Calculated properties

| compound | space group | case | functional | result |
|---|---|---|---|---|
| Ba8PtSi2O14 | C2/m | - | r2SCAN+SOC | valence-band spin splitting 0.00 meV; linear-in-k valence-band spin-splitting parameter 0.00 eV Å; spin-orbit-induced spin splitting in the conduction band 0.00 meV; conduction-band spin-splitting coefficient α 0.00 eV Å |
| ScZr9Al2 | P4/mmm | neutral vacancy on the zirconium sublattice (V(Zr)) (site 4 of 4), cell size N_atoms = 24 | r2SCAN | mean outward NN displacement Δr around the defect -0.016 Å; largest displacement magnitude among host-lattice atoms 0.230 Å |
| Ba4Bi3 | I-43d | - | r2SCAN+rVV10 | elastic shear modulus 13.9 GPa; modulus of elasticity 35.9 GPa; negative ratio of transverse to axial strain 0.29; ρ_calc 6.57 g/cc; incompressibility K 28.2 GPa; universal anisotropy 0.53 |
| alpha-iron tetraphosphide | - | germanium replacing phosphorus (Ge(P)), 4e site (0.07, 0.72, 0.86) | r2SCAN with HSE06 band edges | zero-phonon energy for electron capture at a centre of charge 0 1.23 eV; lattice reorganization energy λ (e⁻ capture, initial q = 0) 0.32 eV; average phonon energy for electron capture in charge state 0 37 meV; Huang–Rhys factor (lower bound) for electron capture in the 0 charge state 8.4; classical electron capture barrier ΔEb (initial charge 0) 0.66 eV; peak emission energy Eem for electron capture at charge 0 (if radiative) 0.91 eV |
| Ta3W2Co | P4/mmm | - | r2SCAN | lowest zone-centre optic mode frequency (negative when imaginary) 68.18 cm^-1 |
| Ca5Zn4In | P4/mmm | - | r2SCAN | ε1 at 633 nm -2.9; optical dielectric constant (imaginary part, 633 nm) 10 |
| Zr2PN | P63/mmc | - | r2SCAN | electric field gradient (EFG) Vzz at nitrogen nuclei -0.04 ×10²¹ V/m²; EFG asymmetry (N) 0.00; unsigned quadrupole coupling constant (QCC) of N 0.020 MHz; max. NQR freq. (N) 0.015 MHz |
| In2VTe4 | P-3m1 | at 300 K | r2SCAN+rVV10 | Λ_median of heat-carrying phonons 56 nm; thermal-conductivity-weighted median phonon group velocity 1.6 km s⁻¹; median heat-carrier lifetime 36 ps |